Calculated properties

Crystal  Symmetry  Method  Result
VFeNiSi  F-43m  r2SCAN  average V Bader charge 1.04 e; average Fe Bader charge -0.31 e; average Ni Bader charge -0.52 e; average Si Bader charge -0.21 e
Pd9In2Te  P4/mmm  r2SCAN  average Pd Bader charge -0.23 e; average In Bader charge 0.84 e; average Te Bader charge 0.39 e
Rb2K2F5  Cmce  r2SCAN  average Rb Bader charge 0.90 e; average K Bader charge 0.88 e; average F Bader charge -0.71 e
Na6CaBr8  Fm-3m  r²SCAN+rVV10  average Na Bader charge 0.87 e; average Ca Bader charge 1.55 e; average Br Bader charge -0.85 e
CuMnScSe3  P21/m  r2SCAN  average Cu Bader charge 0.25 e; average Mn Bader charge 1.21 e; average Sc Bader charge 1.77 e; average Se Bader charge -1.08 e
Y5Co2Zn  I4/mcm  r2SCAN  average Y Bader charge 1.27 e; average Co Bader charge -2.02 e; average Zn Bader charge -2.34 e
KCoCl3  P6_3/mmc  r²SCAN+U  average K Bader charge 0.90 e; average Co Bader charge 1.25 e; average Cl Bader charge -0.72 e
K2TiS3  C2/c  r²SCAN+rVV10  average K Bader charge 0.83 e; average Ti Bader charge 1.83 e; average S Bader charge -1.16 e
Y4NbN5  I4  r2SCAN  average Y Bader charge 1.88 e; average Nb Bader charge 2.02 e; average N Bader charge -1.91 e
YZnAl2  Cmcm  r2SCAN  average Y Bader charge 1.54 e; average Al Bader charge 0.17 e
molybdenum tribromide  P6_3/mcm  r²SCAN+U+rVV10  average Mo Bader charge 1.51 e; average Br Bader charge -0.50 e
LiScVF6  P42nm  r²SCAN+U  average Li Bader charge 0.93 e; average Sc Bader charge 2.25 e; average V Bader charge 1.64 e; average F Bader charge -0.80 e
ZrPdZn  P-62m  r2SCAN  average Zr Bader charge 1.63 e; average Pd Bader charge -1.44 e; average Zn Bader charge -0.19 e
2H-aluminum phosphide  -  r2SCAN  average Al Bader charge 2.19 e; average P Bader charge -2.19 e
Mn3Cr4CmO12  Im-3  r²SCAN+U  average Mn Bader charge 1.80 e; average Cr Bader charge 1.89 e; mean net Bader charge per curium atom 2.15 e; average O Bader charge -1.26 e
Na3PtH4  Cmcm  r2SCAN  average Na Bader charge 0.80 e; average Pt Bader charge -0.78 e; average H Bader charge -0.41 e
BaCo10As6  Pnma  r2SCAN  average Ba Bader charge 1.36 e; average Co Bader charge 0.14 e; average As Bader charge -0.46 e
BiAlV2O8  P-3m1  r2SCAN  average Bi Bader charge 2.10 e; average Al Bader charge 2.61 e; average V Bader charge 2.28 e; average O Bader charge -1.16 e
Ba4Al3TiO4(PO4)4F4  P-1  r2SCAN  average Ba Bader charge 1.71 e; average Al Bader charge 2.62 e; average Ti Bader charge 2.40 e; average P Bader charge 3.88 e; average O Bader charge -1.45 e; average F Bader charge -0.87 e
Pd2CuAg  R-3m  r2SCAN  average Pd Bader charge -0.18 e; average Cu Bader charge 0.25 e; average Ag Bader charge 0.11 e
La2Ni4GaGe3  P-4m2  r2SCAN  average La Bader charge 1.54 e; average Ni Bader charge -0.45 e; average Ga Bader charge 0.01 e; average Ge Bader charge -0.43 e
Nb3Se4  P6_3/m  r2SCAN  average Nb Bader charge 1.24 e; average Se Bader charge -0.93 e
BaAg2Cl6  Immm  r²SCAN+rVV10  average Ag Bader charge 0.82 e; average Ba Bader charge 1.64 e; average Cl Bader charge -0.55 e
HgGa2SeS3  P1  r2SCAN  average Hg Bader charge 0.56 e; average Ga Bader charge 1.26 e; average Se Bader charge -0.62 e; average S Bader charge -0.82 e